DFT results

crystal; symmetry; case; theory; remark; result; experiment
YMgAl4; Immm; -; r²SCAN; -; "small-sphere absorption in water over the 400–700 nm range 9.3 μm²/μm³; small-sphere absorption in water over the 700–1350 nm range 3.7 μm²/μm³"; -
La2YScO6; P2_1/c; -; HSE06; -; calculated minimum direct energy gap 6.204 eV; -
TiNbZn6; P4/mmm; -; r²SCAN; -; "average net Bader charge per Ti atom 1.25 e; average net Bader charge per Nb atom 0.82 e; average net Bader charge per Zn atom -0.34 e"; -
Rb2UTaS6; R-3m; -; r2SCAN+rVV10; -; "Rb 4p electron count per atom (filled states) 6.0; mean energy of the filled rubidium 4p states measured from the valence band edge -10.36 eV; U 6d electron count per atom (filled states) 2.8; U 5f electron count per atom (filled states) 2.9; mean energy of the filled uranium 5f states measured from the valence band edge -1.17 eV; Ta 5d electron count per atom (filled states) 3.5"; -
PbFeO(BO3); Pnma; (101) surface; HSE06, as a correction to r2SCAN+rVV10; -; "surface HSE06 ionization potential 6.88 eV; E_vac − E_CBM (HSE06, most stable face) 3.36 eV"; -
Os4Ga; I4/m; -; optPBE-vdW; -; formation energy 0.24 eV/atom; -
Zr2GeN; P6_3/mmc; -; r²SCAN; -; magnetization M 0.00 μB per atom; -
V2Ni9Cu; P4/mmm; -; r²SCAN; -; magnetization M 0.04 μB per atom; -
K3ThF7; Cm; -; r²SCAN; -; "valence-band hole effective mass at an angle of 7° to the reciprocal axis c* 14 m0; hole effective mass along the b axis 17 m0"; -
Mo(S1−xSex)2 (x = 0.257); R3m; random mixed crystal; r2SCAN+rVV10; -; volume per atom 18.8 Å^3/atom; -
monazite NdPO4; -; -; r²SCAN; -; static relative permittivity 10.8; static permittivity 10.3 (ceramic, microwave frequency)
W(110) coating on SrO-terminated SrTiO3(001) (cubic perovskite structure); -; -; r2SCAN+rVV10; "the interface didn't stay intact; this method failed a lab check: a work of adhesion's change between two substrates"; "ideal work of separation 1.17 J m-2; W_adh (upper limit 2 × metal surface energy) 1.17 J m-2; contact angle (CA) 135 deg"; -